DFT results

Task: estimate the r2SCAN with HSE06 band edges result for a cadmium monovacancy in Cd1 S5 Zn4 in No. 156 (at (0, 0, 0.21) on Wyckoff site 1a, growth optimized to form this defect) (remark: further charges may be stable).
Answer: E<sub>f</sub>(q = +2, E<sub>F</sub> = E<sub>VBM</sub>) 1.38 eV, E<sub>f</sub>(q = 0, E<sub>F</sub> = E<sub>VBM</sub>) 1.64 eV, E<sub>f</sub>(q = -1, E<sub>F</sub> = E<sub>VBM</sub>) 2.07 eV and E<sub>f</sub>(q = -2, E<sub>F</sub> = E<sub>VBM</sub>) 3.21 eV

Q: What does r2SCAN with HSE06 band edges give for antisite phosphorus on the indium sublattice in Al3 In1 P4 in No. 215 (at the defect's most favorable μ limit)?
A: The E<sub>f</sub>(q = +2, E<sub>F</sub> = E<sub>VBM</sub>) is -0.80 eV, the E<sub>f</sub>(q = +1, E<sub>F</sub> = E<sub>VBM</sub>) is 0.41 eV, the E<sub>f</sub>(q = 0, E<sub>F</sub> = E<sub>VBM</sub>) is 2.00 eV, the E<sub>f</sub>(q = -1, E<sub>F</sub> = E<sub>VBM</sub>) is 4.16 eV and the E<sub>f</sub>(q = -2, E<sub>F</sub> = E<sub>VBM</sub>) is 6.85 eV.

Task: estimate the r2SCAN+rVV10 with HSE06 band edges result for oxygen substituting for sulfur in bismuthinite (bismuth sulfide) in No. 62 (4c position, (x, y, z) = (0.21, 0.25, 0.31), growth chemical potentials minimizing the defect's E<sub>form</sub>) (remark: further charges may be stable).
Answer: E<sub>f</sub>(q = +4, E<sub>F</sub> = E<sub>VBM</sub>) -1.66 eV, E<sub>f</sub>(q = +2, E<sub>F</sub> = E<sub>VBM</sub>) -0.28 eV and E<sub>f</sub>(q = 0, E<sub>F</sub> = E<sub>VBM</sub>) 0.54 eV

Task: estimate the r2SCAN+rVV10 with HSE06 band edges result for lithium substituting for cadmium in Al1 As1 Cd1 Se1 in No. 160 (at the defect's most favorable μ limit) (remark: further charges may be stable).
Answer: E<sub>f</sub>(q = 0, E<sub>F</sub> = E<sub>VBM</sub>) 1.07 eV and E<sub>f</sub>(q = -1, E<sub>F</sub> = E<sub>VBM</sub>) 1.53 eV

Task: estimate the r2SCAN+rVV10 with HSE06 band edges result for Li vacancy in LiTlS in P4/nmm (in the growth that favours it most).
Answer: E<sub>f</sub>(q = 0, E<sub>F</sub> = E<sub>VBM</sub>) 1.01 eV and E<sub>f</sub>(q = -1, E<sub>F</sub> = E<sub>VBM</sub>) 1.02 eV

Task: estimate the r2SCAN with HSE06 band edges result for interstitial O in In6TeO12 in R-3 (in the growth that favours it most).
Answer: E<sub>f</sub>(q = +1, E<sub>F</sub> = E<sub>VBM</sub>) 1.94 eV, E<sub>f</sub>(q = 0, E<sub>F</sub> = E<sub>VBM</sub>) 3.16 eV, E<sub>f</sub>(q = -1, E<sub>F</sub> = E<sub>VBM</sub>) 6.06 eV and E<sub>f</sub>(q = -2, E<sub>F</sub> = E<sub>VBM</sub>) 8.47 eV

Q: What does r2SCAN+rVV10 with HSE06 band edges give for fluorine substituting for tellurium in hexagonal gallium telluride in No. 194 (at the defect's most favorable μ limit)?
A: The E<sub>f</sub>(q = +1, E<sub>F</sub> = E<sub>VBM</sub>) is 1.77 eV, the E<sub>f</sub>(q = 0, E<sub>F</sub> = E<sub>VBM</sub>) is 1.86 eV and the E<sub>f</sub>(q = -1, E<sub>F</sub> = E<sub>VBM</sub>) is 2.03 eV.

Task: estimate the r2SCAN+rVV10 with HSE06 band edges result for interstitial copper in sulvanite-type Cu<sub>3</sub>NbTe<sub>4</sub> (at the defect's most favorable μ limit).
Answer: E<sub>f</sub>(q = +1, E<sub>F</sub> = E<sub>VBM</sub>) -0.06 eV and E<sub>f</sub>(q = 0, E<sub>F</sub> = E<sub>VBM</sub>) 1.18 eV

Task: estimate the r2SCAN with HSE06 band edges result for nitrogen substituting for oxygen in Ca2 O4 Ti1 in No. 62 (4c position, (x, y, z) = (0.05, 0.25, 0.72), growth chemical potentials minimizing the defect's E<sub>form</sub>) (remark: further charges may be stable).
Answer: E<sub>f</sub>(q = +2, E<sub>F</sub> = E<sub>VBM</sub>) -0.33 eV, E<sub>f</sub>(q = +1, E<sub>F</sub> = E<sub>VBM</sub>) 1.31 eV, E<sub>f</sub>(q = 0, E<sub>F</sub> = E<sub>VBM</sub>) 2.59 eV and E<sub>f</sub>(q = -1, E<sub>F</sub> = E<sub>VBM</sub>) 5.21 eV

Q: What does r2SCAN with HSE06 band edges give for interstitial H in Mg2SnS4 in Pnma (in the growth that favours it most)?
A: The E<sub>f</sub>(q = +1, E<sub>F</sub> = E<sub>VBM</sub>) is -0.41 eV, the E<sub>f</sub>(q = -1, E<sub>F</sub> = E<sub>VBM</sub>) is 4.05 eV, the E<sub>f</sub>(q = -2, E<sub>F</sub> = E<sub>VBM</sub>) is 7.60 eV and the E<sub>f</sub>(q = -3, E<sub>F</sub> = E<sub>VBM</sub>) is 10.89 eV.

Task: estimate the r2SCAN+rVV10 with HSE06 band edges result for chlorine substituting for sulfur in Cs<sub>3</sub>AsS<sub>4</sub> (cesium tetrathioarsenate) in No. 62 (4c position, (x, y, z) = (0.21, 0.25, 0.75), growth chemical potentials minimizing the defect's E<sub>form</sub>).
Answer: E<sub>f</sub>(q = +1, E<sub>F</sub> = E<sub>VBM</sub>) -0.43 eV, E<sub>f</sub>(q = 0, E<sub>F</sub> = E<sub>VBM</sub>) 1.05 eV and E<sub>f</sub>(q = -1, E<sub>F</sub> = E<sub>VBM</sub>) 3.07 eV

Q: What does r2SCAN with HSE06 band edges give for neodymium substituting for strontium in SrSnO<sub>3</sub> (strontium stannate) in No. 63 (at the defect's most favorable μ limit)?
A: The E<sub>f</sub>(q = +1, E<sub>F</sub> = E<sub>VBM</sub>) is -2.74 eV and the E<sub>f</sub>(q = 0, E<sub>F</sub> = E<sub>VBM</sub>) is 1.36 eV.